Simulation summary

Crystal & Space group & Functional & Result \\
\hline
Ni6Ge2B & P-62m, hexagonal & DFT-r2SCAN & 11 component of the elastic stiffness tensor in Voigt notation 321 GPa; 12 component of the elastic stiffness tensor in Voigt notation 157 GPa; 13 component of the elastic stiffness tensor in Voigt notation 182 GPa; 33 component of the elastic stiffness tensor in Voigt notation 224 GPa; 44 component of the elastic stiffness tensor in Voigt notation 109 GPa \\
Tb2Cu(SO4)2(TeO3)2 & P-1, triclinic & DFT-r2SCAN & 44 component of the elastic stiffness tensor in Voigt notation 36.2 GPa; 55 component of the elastic stiffness tensor in Voigt notation 49.8 GPa; 66 component of the elastic stiffness tensor in Voigt notation 31.7 GPa; 14 component of the elastic stiffness tensor in Voigt notation 8.2 GPa; 15 component of the elastic stiffness tensor in Voigt notation 0.9 GPa; 16 component of the elastic stiffness tensor in Voigt notation 11.4 GPa \\